Calculated properties

PBEsol+DMFT predicts that rhombohedral intermetallic Ba2Co2Zn [R-3m, rhombohedral] has an electronic heat capacity coefficient γ of 42.255 mJ/(mol K²).

PBEsol+DMFT predicts that orthorhombic Ca2Co2SiN [Immm, orthorhombic] has an electronic heat capacity coefficient γ of 11.442 mJ/(mol K²).

PBEsol+DMFT predicts that Co3InC [Pm-3m] has an electronic heat capacity coefficient γ of 11.490 mJ/(mol K²).

PBEsol+DMFT gives cubic intermetallic Ca4Co [Pm-3m, cubic] an electronic heat capacity coefficient γ of 13.085 mJ/(mol K²).

PBEsol+DMFT gives cubic chromium copper selenide CrCu3Se4 [P-43m, cubic] (remark: doubtful: differences from other cells or methods may come from unequal k-meshes, smearings or other settings) an electronic heat capacity coefficient γ of 62.128 mJ/(mol K²).

PBEsol+DMFT gives Co3Pd [P-6m2] an electronic heat capacity coefficient γ of 87.24 mJ/(mol K²).

PBEsol+DMFT gives trigonal Ti3S3Se2Te [P3m1, trigonal] (lattice parameters set to Mo3S3Se2Te values) an electronic heat capacity coefficient γ of 16.623 mJ/(mol K²).

PBEsol+DMFT gives Ti2N [R-3m] an electronic heat capacity coefficient γ of 7.872 mJ/(mol K²).

PBEsol+DMFT predicts that NbSe3S8 [C2] has an electronic heat capacity coefficient γ of 11.93 mJ/(mol K²).

PBEsol+DMFT gives tetragonal zirconium titanium arsenide ZrTiAs [I4/mmm, tetragonal] an electronic heat capacity coefficient γ of 4.404 mJ/(mol K²).

PBEsol+DMFT gives L12 TiIr3 an electronic heat capacity coefficient γ of 6.280 mJ/(mol K²).

PBEsol+DMFT gives orthorhombic intermetallic Cr2FeAl [Pmmm, orthorhombic] (biaxial ε∥ = -2.4%, (001) plane) an electronic heat capacity coefficient γ of 13.440 mJ/(mol K²).